[r2SCAN+rVV10] radium telluride (P63/mmc): unit cell volume = 230.3 Å³, number of atoms in the cell = 4, volume per atom = 57.57 Å³
[r2SCAN+rVV10] Ag2B4O7 (C2): unit-cell volume = 254.3 Å³, number of formula units Z = 2
[r2SCAN+rVV10] η-AuSn4 (Ccce): unit cell volume (20 atoms) = 500.6 Å³, volume per atom = 25.03 Å³
[DFT (PBEsol)] Al5As2Sb3 (I-4m2): unit cell volume (20 atoms) = 530.2 Å³
[r2SCAN+rVV10] rubidium thallium bromide Rb2TlBr5 (I4mm): volume of the unit cell = 613.3 Å³, number of atoms in the cell = 16
[DFT (PBE)] thallium bismuth sulfide (R-3m): unit-cell volume (hexagonal axes, Z = 3) = 335.7 Å³
[DFT (r2SCAN)] intermetallic LaZr2CoIr (Cmcm): unit-cell volume (Z = 4) = 428.9 Å³
[DFT (r2SCAN)] zinc indium tin oxide ZnIn2SnO6 (R3): volume of the conventional unit cell (hexagonal axes) = 361.5 Å³, number of atoms in the cell = 30, volume per atom = 12.05 Å³
[optB88-vdW] Ir4Bi4TeSe3 (R3): unit cell volume (hexagonal axes) = 831.1 Å³, number of formula units Z = 3
[DFT (r2SCAN)] lanthanum copper selenide LaCu3Se3 (R-3): volume of the conventional unit cell (hexagonal axes, Z = 6) = 890.4 Å³
[hybrid DFT (HSE06)] HfRhSn (Pnma): unit-cell volume = 228.6 Å³, number of formula units Z = 4
[r2SCAN+rVV10] CsNa2BP2 (Cm): unit cell volume (Z = 2) = 341.0 Å³